- TaRu3Zn2 in P4/mmm: r2SCAN+SOC cell volume 84.97 Å³, number of atoms in the cell 6
- TiIn in P4/mmm: r2SCAN meta-GGA cell volume (2 atoms) 38.70 Å³
- BaIn2P2 in P63/mmc: r2SCAN meta-GGA volume of the unit cell 281.3 Å³, number of atoms in the cell 10
- MgZn2TeO6 in R3: r2SCAN meta-GGA volume of the unit cell (hexagonal axes) 321.0 Å³, number of formula units Z 3
- TiVC in I41md: SevenNet-l3i5 (machine-learned potential) (remark: doubtful: it relaxed to a cell whose proportions differ from the given one's by over 8%) volume of the conventional unit cell (24 atoms) 292.7 Å³
- BaAg4Cd in Cmmm: DFT (PBEsol) volume of the conventional unit cell 269.2 Å³, number of atoms in the cell 12, volume per atom 22.43 Å³
- Hf3Rh in Fm-3m: MS2 conventional cell volume 297.2 Å³, number of formula units Z 4
- Gd2Fe2CoSi9 in Cmcm: PBE+U cell volume V (Z = 4) 813.7 Å³
- Cd3PbTe4 in Pm-3m: DFT (PBEsol) cell volume 228.6 Å³, number of atoms in the cell 8
- HoNi2Al3 in P6/mmm: DFT (PBE) cell volume (Z = 3) 284.2 Å³, volume per atom 15.79 Å³
- cubic CsSnBr3: r2SCAN+rVV10 cell volume 192.3 Å³, number of formula units Z 1
- LiBa2CuBi2 in P-6m2: PET-MAD-S 1.6+D3(BJ) (machine-learned potential) unit cell volume 187.4 Å³, number of atoms in the cell 6
- 2H-WTe2: DFT-LDA cell volume (6 atoms) 145.7 Å³, volume per atom 24.29 Å³
- SrGa2B2O7 in R32: SevenNet-l3i5 (machine-learned potential) unit-cell volume (hexagonal axes, 36 atoms) 542.3 Å³, volume per atom 15.07 Å³
- ThSnBr6 in P-6: r2SCAN+rVV10 unit cell volume (8 atoms) 241.5 Å³
- HgGeBi2 in I-42d: r2SCAN meta-GGA unit cell volume (16 atoms) 561.5 Å³
- CsCuAl2Se4 in Ima2: HSEsol cell volume (Z = 4) 989.1 Å³
- Ga3AlSbN3 in Pm: HSE06 hybrid DFT conventional cell volume 126.0 Å³, number of atoms in the cell 8, volume per atom 15.75 Å³
- La2Pd4Pt2Al in C2/m: r2SCAN meta-GGA volume of the unit cell (Z = 2) 342.9 Å³
- BeO in Fm-3m: r2SCAN meta-GGA unit-cell volume 47.61 Å³, number of atoms in the cell 8, volume per atom 5.952 Å³
- AgCu2SiS4 in I-42m: PET-MAD-S 1.6 (machine-learned potential) conventional cell volume (16 atoms) 299.1 Å³
- SnZrI6 in R-3: DFT-LDA unit-cell volume (hexagonal axes, Z = 3) 857.3 Å³
- BaSrZrRuO6 in Pmmm: DFT (PBE) (remark: doubtful) unit cell volume 137.7 Å³, number of formula units Z 1, volume per atom 13.77 Å³
- Pt2BiSbAs2 in P21: r2SCAN meta-GGA volume of the unit cell 253.2 Å³, number of formula units Z 2